{"formula": "Ag₅InF₈", "sg": "I-4", "xc": "DFT (r2SCAN)", "number of electrons in occupied 4d states per Ag atom": 9.9, "occupied Ag 4d band centre relative to the VBM [eV]": -1.35, "number of electrons in occupied 5s states per In atom": 0.5, "occupied In 5s band centre relative to the VBM [eV]": -6.55, "number of electrons in occupied 5p states per In atom": 0.5, "occupied In 5p band centre relative to the VBM [eV]": -4.99}
{"formula": "Na2Zn(SO4)2·4H2O", "sg": "P21/c", "xc": "DFT (r2SCAN)", "compression modulus [GPa]": 39}
{"formula": "Mn₂Ni₅Si", "sg": "Pbam", "xc": "DFT (r2SCAN)", "11 component of the elastic stiffness tensor in Voigt notation [GPa]": 351, "12 component of the elastic stiffness tensor in Voigt notation [GPa]": 77.8, "13 component of the elastic stiffness tensor in Voigt notation [GPa]": 143, "22 component of the elastic stiffness tensor in Voigt notation [GPa]": 340, "23 component of the elastic stiffness tensor in Voigt notation [GPa]": 161, "33 component of the elastic stiffness tensor in Voigt notation [GPa]": 257}
{"formula": "TlAlO₂", "sg": "R32", "xc": "r2SCAN + spin-orbit coupling", "spin splitting of the valence band [meV]": 0.00, "magnitude of the conduction-band spin splitting [meV]": 94}
{"formula": "SrV₄O₁₀", "sg": "Cm", "xc": "r2SCAN+U", "distance to the convex hull [meV atom⁻¹]": 19, "mass per unit volume [g cm⁻³]": 3.90}
{"formula": "La2Ag2As3", "sg": "C2/m", "xc": "DFT (r2SCAN)", "conduction-band effective mass [m_e]": 0.31}
{"formula": "Mo₂CoB₂", "sg": "Immm", "xc": "DFT (r2SCAN)", "thermal expansion coefficient along the a axis at 300 K [ppm/°C]": 5.1, "b-axis CTE at 300 K [ppm/°C]": 5.7, "axial thermal expansivity αc at 300 K [ppm/°C]": 6.6}
{"formula": "Bi₂In₂Te₅", "sg": "P-3m1", "xc": "r2SCAN+rVV10", "E_f [eV per atom]": -0.27}
{"formula": "GeSbP", "sg": "Pm", "case": "at 300 K", "xc": "r2SCAN+rVV10", "κ_lat (a axis) [W/m·K]": 7.1, "LTC along the b-axis [W/m·K]": 19, "κL along c [W/m·K]": 6.0}
{"formula": "FeCo₅Ni₁₂", "sg": "Cmmm", "xc": "DFT (r2SCAN)", "net magnetization [μB per atom]": 1.14}
{"formula": "MnCuSb2", "sg": "Amm2", "case": "121Sb Mössbauer spectrum", "xc": "DFT (r2SCAN)", "mean isomer shift δ with respect to InSb [mm/s]": -1.68}
{"formula": "MgPd₃Sn", "sg": "C2/c", "xc": "DFT (r2SCAN)", "average QTAIM atomic volume of Mg [Å^3]": 5.5, "average QTAIM atomic volume of Pd [Å^3]": 19.5, "average QTAIM atomic volume of Sn [Å^3]": 17.4}
{"formula": "Ba3SiO", "sg": "Imma", "xc": "r2SCAN+rVV10", "dE_g/dP [meV/GPa]": -28.8, "calculated band-gap deformation potential dE_g/d ln V [eV]": 1.24, "calculated dE_g^dir/d ln V [eV]": 1.24, "incompressibility K [GPa]": 43.1}
{"formula": "Sc₃Cu₄", "sg": "I4/mmm", "case": "biaxially strained by -0.8% in the (001) plane", "xc": "HISS", "calculated bandgap [eV]": 0.00}
{"formula": "ScHf₃Pt₄", "sg": "Pm", "xc": "DFT (r2SCAN)", "E_f [eV per atom]": -1.23}
{"formula": "Ta₄WMn", "sg": "P4/mmm", "case": "(110) slab, terminated by Ta₄WMn over Ta₄WMn", "xc": "DFT (r2SCAN)", "out-of-plane displacement of outer tungsten atoms (positive away from the slab centre) [Å]": 0.02, "out-of-plane displacement of outer manganese atoms (positive away from the slab centre) [Å]": -0.27}
{"formula": "Rb₂BaMgSb₂", "sg": "P-4m2", "xc": "PET-OMAD-S (machine-learned potential)", "remark": "without LO-TO splitting", "top zone-centre optical mode [1/cm]": 163}
{"formula": "Nb₁₄PtGa", "sg": "Cmmm", "xc": "DFT (r2SCAN)", "remark": "metallic, and in good metals electrons carry most of the heat", "bulk/shear modulus ratio": 3.91, "longitudinal wave speed cL [km/s]": 5.15, "transverse sound velocity [km/s]": 2.25, "vm [km/s]": 2.54, "Debye temperature [K]": 291, "κL,min [W/m·K]": 0.79}
{"formula": "GaAlPSb", "sg": "P222₁", "xc": "PBEsol+D3(BJ)+SOC", "E_f [eV per atom]": -0.18}
{"formula": "Ti₄IrPd", "sg": "P4/mmm", "xc": "DFT-PBEsol", "lowest zone-center optical phonon frequency (negative if imaginary) [1/cm]": 96.49}
{"formula": "C₁₁H₁₁FO₂", "sg": "P2₁", "xc": "r2SCAN+rVV10 shifted to the HSE06 gap", "RI at 589 nm (along b)": 1.68, "refractive index at 589 nm in a direction 40° from the a axis": 1.69, "principal refractive index at 589 nm (axis inclined 16° to c)": 1.86}
{"formula": "EuAlB3O7", "sg": "Cmme", "xc": "DFT (r2SCAN)", "spontaneous magnetization [T]": 0.77}
{"formula": "Mn₂CoIrPt₄", "sg": "P4/mmm", "case": "1/1 superlattice", "xc": "DFT-PBEsol", "mass per unit volume [g cm⁻³]": 17.29, "nearest-neighbor distance averaged over all atoms [Å]": 2.658, "unit-cell parameter a [Å]": 3.802, "c-axis length [Å]": 7.583, "mean interatomic distance between iridium and its 12 nearest neighbouring atoms [Å]": 2.711, "mean interatomic distance between cobalt and its 12 nearest neighbouring atoms [Å]": 2.661}
{"formula": "Sn2P2TeSe", "sg": "Imm2", "xc": "DFT-PBEsol", "lowest zone-center optical phonon frequency (negative if imaginary) [1/cm]": 20.88}